When LaY(AsO4)2 (I-4, #82) (T/K = 300) is calculated with r2SCAN, the cubic forces at classical thermal displacements percent of harmonic is 14, the four phonon percent of heat carrying phonons scattering is 3 and the tunnelling percent of conductivity is 4.
When wurtz-stannite Cu2MnSiSe4 (T/K = 300) is calculated with r2SCAN, the cubic forces at classical thermal displacements percent of harmonic is 21, the four phonon percent of heat carrying phonons scattering is 13 and the tunnelling percent of conductivity is 4.
When Na2CaP2O7 (P-1, #2) (T/K = 300) is calculated with r2SCAN, the cubic forces at classical thermal displacements percent of harmonic is 14, the four phonon percent of heat carrying phonons scattering is 22 and the tunnelling percent of conductivity is 36.
We ran r²SCAN+rVV10 on stannite Cu2HgSiTe4 (I-42m, #121) (T/K = 300) and found that its cubic forces at classical thermal displacements percent of harmonic is 22, its four phonon percent of heat carrying phonons scattering is 22 and its tunnelling percent of conductivity is 3.
We ran r2SCAN on LiCrSnS4 (Imma) (at 600 K) and found that its cubic forces at classical thermal displacements percent of harmonic is 25, its four phonon percent of heat carrying phonons scattering is 9 and its tunnelling percent of conductivity is 6.
When CsPt2Se3 (R-3m, #166) (T/K = 600) is calculated with r²SCAN+rVV10, the cubic forces at classical thermal displacements percent of harmonic is 25, the four phonon percent of heat carrying phonons scattering is 17 and the tunnelling percent of conductivity is 10.
We ran r2SCAN on Ca3IrO6 (P2_1/c, #14) (T/K = 300) and found that its cubic forces at classical thermal displacements percent of harmonic is 16, its four phonon percent of heat carrying phonons scattering is 17 and its tunnelling percent of conductivity is 17.
When YNbO4 (I4_1/amd, #141) (T/K = 300) is calculated with r2SCAN, the cubic forces at classical thermal displacements percent of harmonic is 14, the four phonon percent of heat carrying phonons scattering is 12 and the tunnelling percent of conductivity is 16.
When Ca2VO3(AsO4) (Cm, #8) (T/K = 300) is calculated with r2SCAN, the cubic forces at classical thermal displacements percent of harmonic is 15.
We ran r²SCAN+rVV10 on MgBeSn2As4 (I-4, #82) (T/K = 300) and found that its cubic forces at classical thermal displacements percent of harmonic is 17, its four phonon percent of heat carrying phonons scattering is 9 and its tunnelling percent of conductivity is 0.00.
We ran r²SCAN+U on MnO2 (P42/m) (at 300 K) and found that its cubic forces at classical thermal displacements percent of harmonic is 13, its four phonon percent of heat carrying phonons scattering is 3 and its tunnelling percent of conductivity is 0.00.
We ran r2SCAN on ScNbIr2Bi2 (Pmn2_1, #31) (T/K = 300) and found that its cubic forces at classical thermal displacements percent of harmonic is 14, its four phonon percent of heat carrying phonons scattering is 4 and its tunnelling percent of conductivity is 1.
We ran r²SCAN+U on BaMnAsO6 (P312) (at 600 K) and found that its cubic forces at classical thermal displacements percent of harmonic is 24, its four phonon percent of heat carrying phonons scattering is 10 and its tunnelling percent of conductivity is 17.
When Zr2Pt2AlBi (I-42d, #122) (T/K = 300) is calculated with r2SCAN, the cubic forces at classical thermal displacements percent of harmonic is 13, the four phonon percent of heat carrying phonons scattering is 3 and the tunnelling percent of conductivity is 1.
When BaSbAsO6 (P312, #149) (T/K = 600) is calculated with r2SCAN, the cubic forces at classical thermal displacements percent of harmonic is 17, the four phonon percent of heat carrying phonons scattering is 10 and the tunnelling percent of conductivity is 7.
When Ba2Cu(BO3)2 (C2/m, #12) (T/K = 300) is calculated with r2SCAN, the cubic forces at classical thermal displacements percent of harmonic is 15, the four phonon percent of heat carrying phonons scattering is 17 and the tunnelling percent of conductivity is 7.